First-principles data

r2SCAN predicts that intermetallic Mg7Pd2Zn2 (space group C2/m, monoclinic) has a G of 35.8 GPa, a modulus of elasticity of 90.7 GPa, a lateral contraction ratio ν of 0.27, a ρ of 4.27 g/cc, an inverse volume compressibility of 64.7 GPa and an elastic anisotropy (universal index) of 0.78. r2SCAN+rVV10 predicts that PH7ClF3 (space group P1, triclinic) has a G of 6 GPa and a modulus of elasticity of 15 GPa. r2SCAN predicts that intermetallic Sc4MgRu5 (space group P4/mmm, tetragonal) has a G of 53.6 GPa, a modulus of elasticity of 143 GPa, a lateral contraction ratio ν of 0.34, a ρ of 7.34 g/cc, an inverse volume compressibility of 145 GPa and an elastic anisotropy (universal index) of 0.09. r2SCAN+rVV10 gives intermetallic La4Ir2Au (space group R-3m, rhombohedral) a G of 16.0 GPa, a modulus of elasticity of 42.1 GPa, a lateral contraction ratio ν of 0.32, a ρ of 8.91 g/cc, an inverse volume compressibility of 35.1 GPa and an elastic anisotropy (universal index) of 1.6. r2SCAN predicts that intermetallic Zr2PdAu3 (space group P4mm, tetragonal) has a G of 57.3 GPa, a modulus of elasticity of 154 GPa, a lateral contraction ratio ν of 0.34, a ρ of 13.3 g/cc, an inverse volume compressibility of 164 GPa and an elastic anisotropy (universal index) of 2.1. r2SCAN gives RbZn(HSeO3)2Br (space group P2/c, monoclinic) a G of 14.0 GPa, a modulus of elasticity of 35.7 GPa, a lateral contraction ratio ν of 0.28, a ρ of 3.81 g/cc, an inverse volume compressibility of 23.8 GPa and an elastic anisotropy (universal index) of 1.4. r2SCAN predicts that ScTaAl4 (space group F-43m) has a G of 104 GPa, a modulus of elasticity of 246 GPa, a lateral contraction ratio ν of 0.18, a ρ of 5.58 g/cc, an inverse volume compressibility of 127 GPa and an elastic anisotropy (universal index) of 0.02. r2SCAN gives B2 YAl a G of 38 GPa and a modulus of elasticity of 96 GPa. r2SCAN gives intermetallic MgCoIn2 (space group Cmcm, orthorhombic) a G of 33.3 GPa, a modulus of elasticity of 85.7 GPa, a lateral contraction ratio ν of 0.29, a ρ of 6.80 g/cc, an inverse volume compressibility of 64.3 GPa and an elastic anisotropy (universal index) of 2.0. r2SCAN gives scandium zirconium nitride (Sc20Zr7N26) (space group R-3m, rhombohedral) a G of 166 GPa and a modulus of elasticity of 396 GPa. r2SCAN gives intermetallic MgInGa2 (space group P4/mmm, tetragonal) a G of 13.6 GPa, a modulus of elasticity of 37.5 GPa, a lateral contraction ratio ν of 0.38, a ρ of 5.77 g/cc, an inverse volume compressibility of 53.3 GPa and an elastic anisotropy (universal index) of 0.34. r2SCAN predicts that intermetallic Fe2GaAl (space group Pmmm, orthorhombic) has a G of 70 GPa. r2SCAN gives intermetallic HfVMo (space group Imma, orthorhombic) a G of 53 GPa and a modulus of elasticity of 144 GPa. r2SCAN predicts that LaAg4Ga2 (space group Cmmm) has a G of 30.9 GPa, a modulus of elasticity of 82.7 GPa, a lateral contraction ratio ν of 0.34, a ρ of 8.40 g/cc, an inverse volume compressibility of 85.5 GPa and an elastic anisotropy (universal index) of 0.98. r2SCAN+rVV10 gives silver magnesium gallium selenide (AgMg2GaSe4) (space group I-42m, tetragonal) a G of 17.0 GPa, a modulus of elasticity of 46.3 GPa, a lateral contraction ratio ν of 0.36, a ρ of 4.45 g/cc, an inverse volume compressibility of 54.9 GPa and an elastic anisotropy (universal index) of 1.1. r2SCAN gives Li4As2O7 (space group P-1, triclinic) a G of 29.5 GPa, a modulus of elasticity of 74.6 GPa, a lateral contraction ratio ν of 0.26, a ρ of 3.19 g/cc, an inverse volume compressibility of 51.5 GPa and an elastic anisotropy (universal index) of 0.53.